First-principles data

- RhAgF$_{6}$ (#2): r²SCAN unit-cell volume 107.6 Å³, number of atoms in the cell 8
- Li3MnO4 (Pmn21): PBE unit-cell volume 171.5 Å³, number of atoms in the cell 16
- Zn2SnSiAs3P (P1): PBEsol unit-cell volume 179.1 Å³, number of formula units Z 1
- MoRu$_{4}$NbC$_{6}$ (#187): MACE-MPA-0 (machine-learned potential) unit-cell volume 120.7 Å³, number of atoms in the cell 12
- BiLuLaO$_{2}$ (#12): r²SCAN+rVV10 unit-cell volume (40 atoms) 838.8 Å³, volume per atom 20.97 Å³
- ZrGe3O8 (P2/m): rigid-ion Morse (force field) unit-cell volume 122.6 Å³, number of formula units Z 1, volume per atom 10.22 Å³
- HgCd$_{2}$MgSSe$_{3}$ (#6): HSE06 unit-cell volume 220.1 Å³, number of formula units Z 1, volume per atom 27.51 Å³
- Fr2NaGa3F12 (R-3m): r²SCAN unit-cell volume (hexagonal axes, 54 atoms) 860.2 Å³
- CsSeO$_{4}$ (#2): r²SCAN unit-cell volume (Z = 2) 237.1 Å³, volume per atom 19.76 Å³
- URu2Si2 (I4/mmm): r²SCAN (remark: not the ground state; doubtful) unit-cell volume (Z = 2) 165.7 Å³
- Ga$_{4}$PAs$_{2}$Sb (#82): WC unit-cell volume 378.5 Å³, number of atoms in the cell 16, volume per atom 23.66 Å³
- MnAlTe (F-43m): r²SCAN (remark: not the ground state) unit-cell volume (12 atoms) 285.1 Å³, volume per atom 23.76 Å³
- AlGa$_{3}$Sc$_{4}$N$_{8}$ (#8): PBEsol unit-cell volume 325.7 Å³, number of atoms in the cell 32
- MoW$_{3}$Se$_{4}$Te$_{3}$S (#6): PBE+D3(BJ) unit-cell volume 252.8 Å³, number of atoms in the cell 12
- TiZrSi (#62): r²SCAN unit-cell volume 212.3 Å³, number of formula units Z 4
- Ir$_{2}$CaSi$_{2}$ (#139): r²SCAN unit-cell volume 166.6 Å³, number of atoms in the cell 10, volume per atom 16.66 Å³